We ran MACE-MPA-0+D3(BJ) (machine-learned potential) on orthorhombic BC$_2$N [No. 17] and found that its unit cell volume (Z = 2) is 47.13 Å³ and its volume per atom is 5.892 Å³.
We ran r²SCAN on monoclinic CaHPO$_4$ [No. 5] and found that its cell volume V is 306.3 Å³ and its number of atoms in the cell is 28.
We ran PET-OMat-S (machine-learned potential) on monoclinic CoAl$_7$MoW$_2$ [No. 8] and found that its unit cell volume is 324.3 Å³ and its number of formula units Z is 2.
When hexagonal Zr$_2$Sc$_5$Pb$_2$N$_6$ [No. 194] is calculated with r²SCAN+rVV10, the cell volume is 426.3 Å³ and the number of formula units Z is 2.